Computed values

- CdPSe3 (space group R-3), sheet, 1 layer: SevenNet-0+D3(BJ) (machine-learned potential) cleavage energy 0.32 J/m^2
- 3R-tungsten disulfide, ultrathin sheet, 2 monolayers: DFT (LDA) cleavage energy 0.20 J/m^2
- orthorhombic GeSe<sub>2</sub>Sn (space group Pmc2<sub>1</sub>), ultrathin sheet, 3 monolayers: rev-vdW-DF2 cleavage energy 0.56 J/m^2
- SnO (space group Pmn21), sheet, 1 layer: r2SCAN+D3(BJ) cleavage energy 0.33 J/m^2
- monoclinic MoO<sub>4</sub>Ta (space group Pm), ultrathin sheet, 2 monolayers: rev-vdW-DF2 cleavage energy 0.31 J/m^2
- WSTe (space group P63mc), sheet, 3 layers: PET-MAD-S 1.6+D3(BJ) (machine-learned potential) cleavage energy 0.51 J/m^2
- monoclinic As<sub>2</sub>GePb (space group Cm), ultrathin sheet, 1 ML: PBE+D3(BJ) cleavage energy 0.64 J/m^2
- SnMoO5 (space group P21/m), sheet, 1 layer: rev-vdW-DF2 cleavage energy 0.39 J/m^2
- SnSSe (space group C2/m), sheet, 2 layers: PBE+D3(BJ) cleavage energy 0.35 J/m^2
- monoclinic Bi<sub>4</sub>SSb<sub>2</sub>Te<sub>8</sub> (space group C2/m), ultrathin sheet, 1 ML: rVV10 cleavage energy 0.41 J/m^2
- monoclinic SSb<sub>4</sub>Se<sub>2</sub>Te<sub>3</sub> (space group Cm), ultrathin sheet, 1 ML: PBE+D3 cleavage energy 0.36 J/m^2
- HfZrNbS6 (space group Cm), sheet, 2 layers: PBE+D3(BJ) cleavage energy 0.49 J/m^2